Crystal	Symmetry	System	Functional	Remark	Result
Ni3Sn5Sb	P2/m, #10	-	r2SCAN	-	mean Bader charge (Ni) -0.51 e; mean Bader charge (Sn) 0.30 e; mean Bader charge (Sb) 0.03 e
TlPbAs3S6	Fdd2	-	r2SCAN	-	nearest neighbours (As–S) 2.23 Å; nearest neighbours (Pb–S) 2.80 Å; nearest neighbours (Tl–S) 3.17 Å
CsAcMnSe3	Cmcm, #63	-	r2SCAN+rVV10	-	formation energy -1.70 eV/atom
Li5SbS4Cl2	Amm2, #38	-	r2SCAN	-	band centre from the valence band top (filled shells, Cl 3p) -2.39 eV
Mn3Fe13	Amm2, #38	-	r2SCAN	-	states at the Fermi level 0.73 per eV per atom
PbHg6Al8Te20	I-4, #82	-	r2SCAN+rVV10	-	shear modulus 17 GPa; Young's modulus 43 GPa
Sc2RhNi	P4/mmm, #123	-	optB86b-vdW	-	density of states within about 0.2 eV of the Fermi level 0.511 states/eV per atom; mean Fermi velocity 4.892 10⁵ m/s
P63mc CdBr2(0001) [4H polytype] on a P63/mmc MoTe2(0001) substrate	-	-	r2SCAN+rVV10	-	work of separation 0.218 J/m²; shortest distance across 3.80 Å; interface dipole -0.0389 eV
Pd2CuAu	P4/mmm	-	r2SCAN	-	formation energy -0.10 eV/atom
HgCd3Te4	P-43m, #215	Li_Hg defect, optimal growth conditions for forming the defect	r2SCAN+rVV10 with HSE06 band edges	-	formation energy with Fermi level at valence band top (charge +1) 1.44 eV; formation energy with Fermi level at valence band top (charge 0) 0.80 eV; formation energy with Fermi level at valence band top (charge -1) 0.84 eV
CsAg	Fm-3m, #225	-	DD-RSH-CAM with spin-orbit coupling	-	calculated excess of the least direct gap over the band gap by DD-RSH-CAM 0.00 eV
P21/m HfSe3(001) on P-1 CaGe2O5(10-1)	-	-	r2SCAN+rVV10	-	work of separation 0.37 J/m²; shortest distance across 2.88 Å; interface dipole -0.02 eV
Mg(BH4)2	P42nm	-	r2SCAN	-	refractive indices for light polarised (across c) 1.623; refractive indices for light polarised (along c) 1.609
CaPtNiSi2	I-4m2, #119	-	PET-OMat-S (machine-learned potential)	-	lowest optical phonon at the zone centre (negative if imaginary) 115.8 cm⁻¹
Ba6UO8	Fm-3m, #225	-	r2SCAN+U	-	site moments (U) 1.02 μB
Ce3GeO8	I-42m, #121	-	HSE06	-	calculated least direct gap 3.41 eV; calculated band gap with spin-orbit coupling 3.26 eV
BaAg2SnSeS3	P1, #1	-	HSE06 + SOC	-	undoped conductivity over relaxation time (best conducting, 600 K) 2.8e-05 ×10¹⁸ per Ω m s; undoped conductivity over relaxation time (best conducting, 900 K) 0.0025 ×10¹⁸ per Ω m s; undoped conductivity over relaxation time (second, 600 K) 2.2e-05 ×10¹⁸ per Ω m s; undoped conductivity over relaxation time (second, 900 K) 0.0020 ×10¹⁸ per Ω m s; undoped conductivity over relaxation time (third, 600 K) 1.3e-05 ×10¹⁸ per Ω m s; undoped conductivity over relaxation time (third, 900 K) 0.0012 ×10¹⁸ per Ω m s
HZO	Pc, #7	Sr_Hf–Ta_Hf, ordered alloy structure	PBE0	some electrons of Sr_Hf–Ta_Hf(-5) may be the host's own; Sr_Hf–Ta_Hf(-5) may not be converged; some electrons of Ta_Hf(-3) may be the host's own	binding energy (positive if they attract) (Sr_Hf(-2) + Ta_Hf(-3) → Sr_Hf–Ta_Hf(-5)) -0.61 eV
Ca3Au7Ge4	C2/m, #12	-	r2SCAN	-	resistivity times mean free path along worst axis 39.4 ×10⁻¹⁶ Ω m²
MnPt5Ni6(010)	Cmmm, #65	film 16.8 angstroms in thickness	PBEsol	-	magnetic moment 0.68 μB/atom
Sc3RhSi3	Pnma, #62	V_Rh^{0} defect, Rh-rich chemical potentials	r2SCAN	-	unrelaxed formation energy 3.76 eV; change of net moment -1.2 μB
NiAuGa4	P4/mmm, #123	-	r2SCAN	-	electrons per atom (filled shells, Ni 3d) 8.9; band centre from the Fermi level (filled shells, Ni 3d) -2.36 eV; electrons per atom (filled shells, Au 5d) 9.5; band centre from the Fermi level (filled shells, Au 5d) -5.51 eV; electrons per atom (filled shells, Ga 4s) 1.1; band centre from the Fermi level (filled shells, Ga 4s) -6.68 eV
Zr2CrWTa4C8	P-1, #2	+3% (001) biaxial strain	r2SCAN	-	lattice constant a 5.659 Å; lattice constant b 6.526 Å; lattice constant c 6.309 Å; density 10.93 g/cm³; mean distance to the nearest neighbour 2.207 Å; shortest distance from Ta to its first shell of neighbours 2.158 Å
Mg5MnRh6	Cmmm	-	r2SCAN	-	shear modulus 72.6 GPa; Young's modulus 185 GPa; Poisson ratio 0.27; density 7.56 g/cm³; hydrostatic bulk modulus 135 GPa; universal anisotropy index 0.25